DFT results

tetragonal Cu2InSn (#123) / r2SCAN / magnetic moment: 0.00 μB per formula unit
tetragonal CrMo2Pt8W (#139) / HSE06 (remark: another spin order may be lower) / magnetic moment: 0.74 μB per formula unit
orthorhombic AuCdEu (#62) / r2SCAN / magnetic moment: 0.00 μB per formula unit
cubic CoTi (#221) / PBE / magnetic moment: 0.80 μB per formula unit
tetragonal CrPt6V (#123) / PBEsol / magnetic moment: 3.88 μB per formula unit
orthorhombic Ac2CuRbS3Se (#63) / PBEsol / magnetic moment: 0.00 μB per formula unit
hexagonal As2Cr3Fe3Ge (#189) / PBE / magnetic moment: 0.00 μB per formula unit
tetragonal FH2Na2Rb (#119) / r2SCAN+rVV10 / magnetic moment: 0.00 μB per formula unit
rhombohedral AgCrS2 (silver chromium disulfide) (#160) / r2SCAN+rVV10 / magnetic moment: 0.00 μB per formula unit
monoclinic Ni(NO3)2·2H2O (#14) / r2SCAN+U+rVV10 (remark: the magnetic order is undecided) / magnetic moment: 2.00 μB per formula unit
tetragonal Co5Rh4 (#139) / PBEsol / magnetic moment: 9.26 μB per formula unit
Sc2Re (Pm) / r2SCAN (remark: the magnetic order is undecided) / magnetic moment: 0.84 μB per formula unit
Cr3TlB4 (Pmmm) / PBEsol (remark: another spin order may be lower) / magnetic moment: 0.79 μB per formula unit
trigonal Ga10HfLa10O36SiSr2 (#143) / r2SCAN / magnetic moment: 0.00 μB per formula unit
triclinic Mn3O5 (#2) / r2SCAN+U / magnetic moment: 11.00 μB per formula unit
trigonal Na2Se2V (#164) / r2SCAN+rVV10 / magnetic moment: 3.0 μB per formula unit